DFT results

Within PET-MAD-S 1.6 (machine-learned potential), Na2CuSbI6 (No. 83) is found to have a volume of the unit cell (Z = 1) of 365.7 Å³.
Ga5AlSb6 (P3m1) was studied in optB88-vdW, where its unit cell volume (Z = 1) equals 366.8 Å³.
NbIr2 intermetallic (No. 141) was studied in OFR2, where its unit cell volume (24 atoms) equals 362.1 Å³ and its volume per atom equals 15.09 Å³.
Within PBEsol, Li2GeWO6 (No. 83) is found to have a volume of the conventional unit cell of 100.9 Å³ and a number of atoms in the cell of 10.
Within r2SCAN+rVV10, CsNaPaCl6 (cesium sodium protactinium chloride) (No. 163) is found to have a conventional cell volume (18 atoms) of 650.7 Å³.
Within MACE-MPA-0 (machine-learned potential), Ni6TiSiGe3 (P-6m2) is found to have a unit-cell volume of 140.1 Å³, a number of formula units Z of 1 and a volume per atom of 12.74 Å³.
Within r2SCAN, Mg3Au2Al5 intermetallic (No. 139) is found to have a unit cell volume (Z = 2) of 380.4 Å³.
BaAl4 intermetallic (No. 139) was studied in r2SCAN, where its cell volume V equals 236.4 Å³ and its number of atoms in the cell equals 10.
Mg2ZnO3 (magnesium zinc oxide) (No. 164) was studied in PBE, where its volume of the conventional unit cell (6 atoms) equals 58.72 Å³.
Within PBEsol, Zr5Ru4Cu intermetallic (No. 123) is found to have a volume of the conventional unit cell (Z = 1) of 168.8 Å³.
Ti3Ta6MoW2 (Immm) was studied in PBEsol, where its volume of the conventional unit cell equals 402.2 Å³ and its number of formula units Z equals 2.
Th2PaPuSe4 (thorium protactinium plutonium selenide) (No. 10) was studied in r2SCAN+rVV10, where its unit-cell volume equals 201.6 Å³, its number of atoms in the cell equals 8 and its volume per atom equals 25.20 Å³.